Simulation summary

ZrP2O7 in Pnnm by r2SCAN → magnetic moment 0.00 μB/formula unit
orthorhombic Mg3BaO4 in Pmn21 by r2SCAN → magnetic moment 0.00 μB/formula unit
cubic GaZrPd2 in Fm-3m by r2SCAN → magnetic moment 0.00 μB/formula unit
tetragonal SrLi2GeS4 in I-42m by HSE06 → magnetic moment 0.00 μB/formula unit
CrPt5 in P4/mmm by r2SCAN (remark: another spin order may be lower) → magnetic moment 2.23 μB/formula unit
orthorhombic AlPdSm in Pnma by r2SCAN (remark: 4f moments left out) → magnetic moment 0.00 μB/formula unit
tetragonal MnKCsF4 in P4/mmm by PBE+U → magnetic moment 0.00 μB/formula unit
tetragonal Mn2CdGeO5 in P4/nmm by r2SCAN → magnetic moment 0.00 μB/formula unit
monoclinic Cr3O6H2 in C2/m by r2SCAN → magnetic moment 8.00 μB/formula unit
Cu2Mg3MnV4O16 in C2/m by r2SCAN+U (remark: the magnetic order is undecided) → magnetic moment 3.00 μB/formula unit
tetragonal InMn in P4/mmm by r2SCAN (remark: other calculations of this phase find no net moment) → magnetic moment 3.80 μB/formula unit
triclinic MoCr2SiO6 in P1 by r2SCAN+U → magnetic moment 4.0 μB/formula unit
tetragonal TaK5O4 in P4/nbm by r2SCAN → magnetic moment 0.00 μB/formula unit
tetragonal Al2Co3Ni in P4/mmm by HSE06 (remark: another spin order may be lower) → magnetic moment 4.81 μB/formula unit
tetragonal ZnCdHg2S4 in I-42m by HSE06+D3 → magnetic moment 0.00 μB/formula unit
monoclinic Fe3AgCs2F12 in C2/m by PBE+U (remark: another spin order may be lower) → magnetic moment 5.00 μB/formula unit
VI2 in Pnma by PBE+D3 → magnetic moment 0.00 μB/formula unit
monoclinic V2Y5O12 in C2/m by r2SCAN+U → magnetic moment 0.00 μB/formula unit
Pb2MgWO6 in R3 by r2SCAN → magnetic moment 0.00 μB/formula unit
orthorhombic AuLi2P in Pnma by HSE06 → magnetic moment 0.00 μB/formula unit
ScMnCo4 in F-43m by r2SCAN+rVV10 → magnetic moment 9.83 μB/formula unit
hexagonal SnIrSc in P-62m by r2SCAN → magnetic moment 0.00 μB/formula unit
cubic AgNi3 in Pm-3m by PBEsol (remark: another spin order may be lower) → magnetic moment 1.49 μB/formula unit
MnCoP in P-62m by LDA → magnetic moment 2.80 μB/formula unit